First-principles data

Gd-155 Moessbauer spectrometry of Gd₅Sn₃ (P6₃/mcm, no. 193) was studied in r2SCAN, where its site-averaged isomer shift δIS (rel. to SmPd₃ source) equals 0.42 mm/s.